DFT results

Within PBEsol, BaMgAu in #129 is found to have a cell volume V of 172.7 Å³ and a number of atoms in the cell of 6. Within PBEsol, NbSi6C7 in #160 is found to have a volume of the conventional unit cell (hexagonal axes) of 455.7 Å³ and a number of formula units Z of 3. Within r2SCAN, Ba2IrCuZn4 in Amm2 is found to have a cell volume (Z = 2) of 365.0 Å³. Within SevenNet-l3i5 (machine-learned potential), CrCu3 in #139 (remark: not the ground state) is found to have a volume of the conventional unit cell of 199.7 Å³ and a number of atoms in the cell of 16. Cu3Pt in Pm-3m was studied in LDA, where its unit cell volume (Z = 1) equals 47.68 Å³. Within BLYP, Cs3Ag3P2 in #166 (remark: doubtful: it relaxed to a cell whose proportions differ from the given one's by over 8%) is found to have a volume of the unit cell (hexagonal axes) of 884.1 Å³ and a number of formula units Z of 3. CaIn2Ge2 in P-3m1 was studied in optB88-vdW, where its volume of the unit cell equals 127.3 Å³, its number of atoms in the cell equals 5 and its volume per atom equals 25.46 Å³. TlCu2NbS4 in #40 was studied in r2SCAN, where its unit-cell volume equals 748.8 Å³, its number of atoms in the cell equals 32 and its volume per atom equals 23.40 Å³. Ni3B7O13I in #219 was studied in r2SCAN+U, where its cell volume V equals 1751 Å³ and its number of formula units Z equals 8. Within r2SCAN, BaNb2Co2As4 in Pmna is found to have a volume of the unit cell (18 atoms) of 402.7 Å³. hexagonal YAlO3 in P63/mmc was studied in r2SCAN+D4, where its volume of the conventional unit cell (Z = 2) equals 116.8 Å³ and its volume per atom equals 11.68 Å³. AlB4P3As2 in #160 was studied in r2SCAN, where its unit cell volume (hexagonal axes) equals 423.3 Å³ and its number of formula units Z equals 3. Pd5Au2O8 in #43 was studied in r2SCAN, where its unit cell volume equals 1590 Å³ and its number of atoms in the cell equals 120. Y2Pt4Al3Si in #115 was studied in r2SCAN, where its conventional cell volume equals 178.7 Å³, its number of atoms in the cell equals 10 and its volume per atom equals 17.87 Å³. MgBeZn2Se4 in C2 was studied in r2SCAN, where its unit cell volume (Z = 2) equals 352.6 Å³ and its volume per atom equals 22.04 Å³. Rb4SSe in P4/mmm was studied in PET-MAD-S 1.6+D3(BJ) (machine-learned potential), where its unit cell volume equals 240.0 Å³ and its number of atoms in the cell equals 6. Ti2Cr in #139 was studied in PBEsol, where its conventional cell volume equals 87.22 Å³ and its number of atoms in the cell equals 6. Within r2SCAN, GdNiB4 in #65 is found to have a volume of the unit cell of 234.7 Å³, a number of atoms in the cell of 24 and a volume per atom of 9.780 Å³. Within r2SCAN, Rh4PtZn4Ge in #166 is found to have a unit-cell volume (hexagonal axes, Z = 3) of 404.1 Å³ and a volume per atom of 13.47 Å³. TmZn2 in #74 was studied in r2SCAN (remark: doubtful), where its volume of the unit cell equals 234.4 Å³ and its number of formula units Z equals 4. ScNbN2 in R3m was studied in PBEsol, where its unit cell volume (hexagonal axes) equals 129.0 Å³, its number of formula units Z equals 3 and its volume per atom equals 10.75 Å³. ordered Si0.5Sn0.5 in #187 was studied in GFN1-xTB (tight binding), where its unit-cell volume (4 atoms) equals 109.0 Å³ and its volume per atom equals 27.25 Å³. Hf3Au2CuAl3 in #189 was studied in PBEsol, where its unit-cell volume (Z = 1) equals 155.5 Å³. K4Cd6As5 in #139 was studied in r2SCAN, where its cell volume V equals 820.8 Å³ and its number of atoms in the cell equals 30.